Calculated properties

According to r2SCAN+U, Mo7O30Sm7 (space group P-1) has a unit cell volume (44 atoms) of 564.1 Å³.